{"compound": "InMg₂KCl₆", "space_group": "#31", "method": "r2SCAN", "average volume per atom [A^3/atom]": 24.3}
{"compound": "W₃Ta", "space_group": "#65", "method": "PBEsol", "average volume per atom [A^3/atom]": 16.1}
{"compound": "Ir₂Er₆CaPo₂", "space_group": "#44", "system": "element: F", "method": "r2SCAN", "remark": "4f levels left out", "average binding energy Eb of F inserted into the lattice voids [eV]": 6.03, "volume expansion upon F insertion [%]": 1.6, "inserted F per f.u.": 2, "energy above the convex hull of competing phases when fully loaded with fluorine [meV per atom]": 57, "average binding energy per inserted F atom [eV]": 6.03}
{"compound": "Sn₃Sr₅TeBr₁₄", "space_group": "#44", "method": "r2SCAN", "crystallographic density Dx [g cm⁻³]": 4.67, "ΔE vs. competing phases [meV per atom]": 40, "energy of cohesion [eV per atom]": 3.50}